Calculated properties

We ran PET-OMat-S (machine-learned potential) on Fe3Ga [Pm-3n] and found that its volume of the conventional unit cell (8 atoms) is 97.60 Å³.

When D022 TaPd3 is calculated with DFT (r2SCAN), the volume of the conventional unit cell is 121.4 Å³, the number of formula units Z is 2 and the volume per atom is 15.18 Å³.

When SrCa6Rh [C2/c] is calculated with DFT (r2SCAN), the volume of the conventional unit cell is 1288 Å³, the number of atoms in the cell is 32 and the volume per atom is 40.24 Å³.

We ran r²SCAN+U on ZrTiF6 [Fm-3m] and found that its volume of the conventional unit cell is 564.2 Å³ and its number of formula units Z is 4.

When Na2SrI2Br2 [C2/m] is calculated with r²SCAN+rVV10, the volume of the conventional unit cell is 486.4 Å³ and the number of atoms in the cell is 14.

We ran DFT-PBE on ScCu2GaO4 [P-3m1] and found that its volume of the conventional unit cell (8 atoms) is 97.79 Å³.

We ran DFT (r2SCAN) on C15 ZrCo2 and found that its volume of the conventional unit cell is 335.0 Å³ and its number of atoms in the cell is 24.

We ran DFT-PBE on rhombohedral Bi [R-3m] and found that its volume of the conventional unit cell (hexagonal axes) is 221.0 Å³ and its number of atoms in the cell is 6.

When ZnSb2F8 [C2/m] is calculated with optB86b-vdW, the volume of the conventional unit cell is 320.5 Å³, the number of formula units Z is 2 and the volume per atom is 14.57 Å³.

When B2 TiAu [Pm-3m] is calculated with DFT (r2SCAN), the volume of the conventional unit cell (2 atoms) is 34.60 Å³ and the volume per atom is 17.30 Å³.

When CdZnSeS [R3m] is calculated with DFT (r2SCAN), the volume of the conventional unit cell (hexagonal axes) is 287.2 Å³ and the number of formula units Z is 3.

When HI [C2/c] is calculated with r²SCAN+D4, the volume of the conventional unit cell is 937.0 Å³ and the number of formula units Z is 16.

We ran DFT-PBEsol on InGa4P3Sb2 [R3m] and found that its volume of the conventional unit cell (hexagonal axes) is 733.3 Å³ and its number of atoms in the cell is 30.

When TiVAl6 [P4/mmm] is calculated with DFT (LDA), the volume of the conventional unit cell (8 atoms) is 116.9 Å³ and the volume per atom is 14.61 Å³.

When BiNbO4 [P-4m2] is calculated with MACE-MPA-0 (machine-learned potential), the volume of the conventional unit cell (6 atoms) is 75.55 Å³.

When NaNbS3 [R3c] is calculated with DFT-PBE, the volume of the conventional unit cell (hexagonal axes, Z = 6) is 662.8 Å³.